DFT results

Formula & Space group & Method & Nearest neighbours (V–S) [Å] \\
\hline
V9S8 & P1 & r2SCAN & 2.37 \\